Crystal & Space group & Functional & Remark & Result \\
\hline
YZn & Cmcm & HSE06 & - & unit cell volume 191.6 Å³; number of formula units Z 4 \\
BaMnCoAs$_2$ & I$\bar{4}$m2 & PBE & doubtful & unit cell volume (10 atoms) 208.1 Å³ \\